First-principles data

- ordered In0.2Al0.8Sb [Cm, #8]: DFT-r2SCAN lowest optical phonon at the zone centre (negative if imaginary) 46.23 cm⁻¹, mean electronic relative permittivity 10.92, long-wavelength refractive index (mean over directions) 3.305
- Sc3Co6ZnIn2 [C2/m]: DFT-r2SCAN lowest optical phonon at the zone centre (negative if imaginary) 86.88 cm⁻¹
- Al3 Fe4 [I4/mmm, #139], +3% uniaxial strain along [001]: DFT-r2SCAN lowest optical phonon at the zone centre (negative if imaginary) 129.0 cm⁻¹
- Al1 F6 Rb1 Sn1 [P1, #1]: DFT-PBEsol lowest optical phonon at the zone centre (negative if imaginary) 53.04 cm⁻¹, mean electronic relative permittivity 2.466, long-wavelength refractive index (mean over directions) 1.570
- Cu4 Hg1 [I4/m, #87], +1% uniaxial strain along [110]: DFT-r2SCAN lowest optical phonon at the zone centre (negative if imaginary) 102.2 cm⁻¹
- Hf1 La1 Ni2 [Amm2, #38]: DFT-PBEsol lowest optical phonon at the zone centre (negative if imaginary) 81.71 cm⁻¹
- Sc3Sb2S [Immm]: PET-OMAD-S (machine-learned potential) lowest optical phonon at the zone centre (negative if imaginary) 56.88 cm⁻¹
- As1 Au1 Ba1 Ca1 [F-43m, #216]: PET-OMAD-S (machine-learned potential) lowest optical phonon at the zone centre (negative if imaginary) 59.83 cm⁻¹, mean lattice thermal conductivity at 300 K 0.546 W/(m K), mean lattice thermal conductivity at 300 K with a single isotope of each element 0.547 W/(m K)
- δ′-niobium nitride [P63/mmc, #194], +1.6% uniaxial strain along [0001]: DFT-PBEsol lowest optical phonon at the zone centre (negative if imaginary) 178.6 cm⁻¹, resistivity from phonons at 300 K (in the basal plane) 17.93 μΩ cm, resistivity from phonons at 300 K (along c) 14.31 μΩ cm, electron-phonon coupling constant λ 0.180, electrons' mean free path at 300 K 15.19 nm; vs expt.: unstrained NbN (fcc, Fm-3m): resistivity = 78 μΩ cm; unstrained NbN (phase not stated): electron–phonon coupling constant = 0.95 (femtosecond pump-probe reflectivity)
- Ag3 Mo5 [C2/m, #12]: EAM (force field) lowest optical phonon at the zone centre (negative if imaginary) 99.09 cm⁻¹
- Ti4AuSiC2 [P-6m2]: DFT-PBEsol lowest optical phonon at the zone centre (negative if imaginary) 67.21 cm⁻¹, resistivity from phonons at 300 K (in the basal plane) 33.86 μΩ cm, resistivity from phonons at 300 K (along c) 68.81 μΩ cm, electron-phonon coupling constant λ 0.470, electrons' mean free path at 300 K 5.201 nm
- Heusler HfCo2Sn: HISS lowest optical phonon at the zone centre (negative if imaginary) 164.3 cm⁻¹
- zircon lutetium orthovanadate, +1% uniaxial strain along [110]: DFT-PBEsol lowest optical phonon at the zone centre (negative if imaginary) 94.27 cm⁻¹, mean electronic relative permittivity 4.488, long-wavelength refractive index (mean over directions) 2.118
- Ag1 Ta2 [P4/nmm, #129]: EAM (force field) (remark: doubtful: it relaxed to a cell whose proportions differ from the given one's by over 8%) lowest optical phonon at the zone centre (negative if imaginary) 68.74 cm⁻¹
- LiBSnO4 [I-4]: optPBE-vdW lowest optical phonon at the zone centre (negative if imaginary) 193.2 cm⁻¹
- Al5P2As3 [I-4m2], +2% biaxial strain in the (110) plane: DFT-r2SCAN lowest optical phonon at the zone centre (negative if imaginary) 81.32 cm⁻¹, mean electronic relative permittivity 7.927, long-wavelength refractive index (mean over directions) 2.816